formula; symmetry; system; functional; result
Cs3Ge2Cl7; I4/mmm; -; hybrid DFT (HSE06); calculated band gap 1.82 eV
LiAgAl₂; No. 123; constrained to the PdAgAl₂ lattice; DFT (LDA); "density of states within about 0.2 eV of the Fermi level 0.295 states/eV per atom; mean Fermi velocity 8.911 10⁵ m/s"
La3CoCu; P-1; (100) surface, no spin; DFT (r2SCAN); work function 2.64 eV
Ba₂TiIrO₆; No. 225; -; hybrid DFT (HSE06); calculated gap of one spin 2.97 eV